Simulation summary

r2SCAN shifted to the HSE06 gap predicts that monoclinic KNpO4 (P2_1/c) has a 589 nm refractive index along an indicatrix axis inclined at 22° to a of 1.96, a real part of the refractive index for E ∥ b at 589 nm of 2.03 and a refractive index (589 nm, 33° from c) of 2.11. r2SCAN shifted to the HSE06 gap predicts that Na3Ca4(PO4)3(TeO3) (P63) has an ordinary index no at 589 nm (E ⊥ c) of 1.70 and a nc(589 nm) of 1.66. r2SCAN+rVV10 shifted to the HSE06 gap predicts that Ba2SrTe3 (P-3m1) has an ordinary index no at 589 nm (E ⊥ c) of 2.52 and a nc(589 nm) of 2.53. r2SCAN shifted to the HSE06 gap gives tetragonal Zn2GeSe4 (I-4) an ordinary index no at 589 nm (E ⊥ c) of 2.96 and a nc(589 nm) of 2.99. r2SCAN+rVV10 shifted to the HSE06 gap predicts that K2Pb2Te2S (C2/m) has a refractive index (589 nm, 19° from c) of 3.03, a 589 nm refractive index along an indicatrix axis inclined at 46° to a of 4.10 and a real part of the refractive index for E ∥ b at 589 nm of 4.24. r2SCAN shifted to the HSE06 gap predicts that orthorhombic Sr(OH)F (Pmn2_1) has a refractive index na at 589 nm of 1.52, a real part of the refractive index for E ∥ b at 589 nm of 1.51 and a nc(589 nm) of 1.51. r2SCAN shifted to the HSE06 gap gives monoclinic ScP2O7 (P2_1) a 589 nm refractive index along an indicatrix axis inclined at 8° to a of 1.50, a real part of the refractive index for E ∥ b at 589 nm of 1.28 and a refractive index n for 589 nm light polarised almost normal to the a–b plane of 1.39. r2SCAN+rVV10 shifted to the HSE06 gap predicts that monoclinic Cs2CdH2Br6 (C2/m) has a 589 nm refractive index along an indicatrix axis inclined at 64° to a of 1.78, a real part of the refractive index for E ∥ b at 589 nm of 1.86 and a refractive index (589 nm, 24° from c) of 1.88. r2SCAN+rVV10 shifted to the HSE06 gap predicts that tetragonal FeIn2Te4 (I-42m) has an ordinary index no at 589 nm (E ⊥ c) of 3.57 and a nc(589 nm) of 3.72. r2SCAN+U shifted to the HSE06 gap predicts that tetragonal Cs3MoF6 (I4/mmm) has an ordinary index no at 589 nm (E ⊥ c) of 1.55 and a nc(589 nm) of 1.56. r2SCAN+rVV10 shifted to the HSE06 gap predicts that triclinic Pd2CrO6 (P-1) has a refractive index for 589 nm light polarised at an angle of 43° to the b-axis of 2.40, a refractive index for 589 nm light polarised at an angle of 47° to the b-axis of 3.42 and a 589 nm refractive index along an indicatrix axis inclined at 5° to a of 5.14. r2SCAN+U shifted to the HSE06 gap gives monoclinic TlMnF4·H2O (C2/c) a refractive index n for 589 nm light polarised almost normal to the a–b plane of 1.64, a 589 nm refractive index along an indicatrix axis inclined at 3° to a of 1.68 and a real part of the refractive index for E ∥ b at 589 nm of 1.71. r2SCAN+rVV10 shifted to the HSE06 gap predicts that monoclinic NaMgAuTe2 (P2/c) has a refractive index n for 589 nm light polarised almost normal to the a–b plane of 2.72, a real part of the refractive index for E ∥ b at 589 nm of 3.01 and a 589 nm refractive index along an indicatrix axis inclined at 4° to a of 3.10. r2SCAN shifted to the HSE06 gap + SOC gives KPbGaF6 (P312) an ordinary index no at 589 nm (E ⊥ c) of 1.55 and a nc(589 nm) of 1.51. r2SCAN shifted to the HSE06 gap + SOC predicts that LiBi2TaS6 (R3) has an ordinary index no at 589 nm (E ⊥ c) of 4.55 and a nc(589 nm) of 3.98. r2SCAN shifted to the HSE06 gap predicts that trigonal Rb2GdInO4 (P-3m1) has an ordinary index no at 589 nm (E ⊥ c) of 1.96 and a nc(589 nm) of 1.88. r2SCAN+rVV10 shifted to the HSE06 gap predicts that K3Tb3PaS8 (R-3m) has an ordinary index no at 589 nm (E ⊥ c) of 2.31 and a nc(589 nm) of 2.03. r2SCAN+rVV10 shifted to the HSE06 gap gives rhombohedral C12H36AlCl3O6S6 (R-3) an ordinary index no at 589 nm (E ⊥ c) of 1.66 and a nc(589 nm) of 1.68. r2SCAN+rVV10 shifted to the HSE06 gap predicts that KNaAgSb (P21/m) has a refractive index (589 nm, 37° from c) of 2.97, a real part of the refractive index for E ∥ b at 589 nm of 4.00 and a 589 nm refractive index along an indicatrix axis inclined at 49° to a of 4.34. r2SCAN+rVV10 shifted to the HSE06 gap gives triclinic C14H12Cl2O2 (P-1) a 589 nm refractive index along an indicatrix axis inclined at 39° to a of 1.57, a refractive index (589 nm, 22° from c) of 2.04 and a refractive index for 589 nm light polarised at an angle of 26° to the b-axis of 2.24. r2SCAN+U shifted to the HSE06 gap predicts that monoclinic Mg2FeNb2O8 (C2/c) has a real part of the refractive index for E ∥ b at 589 nm of 2.15, a 589 nm refractive index along an indicatrix axis inclined at 34° to a of 2.18 and a refractive index (589 nm, 34° from c) of 2.22. r2SCAN+rVV10 shifted to the HSE06 gap gives monoclinic C5H5BBrNO2 (P2_1/c) a 589 nm refractive index along an indicatrix axis inclined at 7° to a of 1.65, a refractive index n for 589 nm light polarised almost normal to the a–b plane of 1.87 and a real part of the refractive index for E ∥ b at 589 nm of 1.93. r2SCAN shifted to the HSE06 gap + SOC predicts that orthorhombic ordered BiTe0.5S2.5 (Cmcm) has a refractive index na at 589 nm of 3.63, a real part of the refractive index for E ∥ b at 589 nm of 3.35 and a nc(589 nm) of 3.84. r2SCAN+rVV10 shifted to the HSE06 gap predicts that orthorhombic OsBr2Cl2 (Cmmm) has a refractive index na at 589 nm of 2.93, a real part of the refractive index for E ∥ b at 589 nm of 2.57 and a nc(589 nm) of 2.85.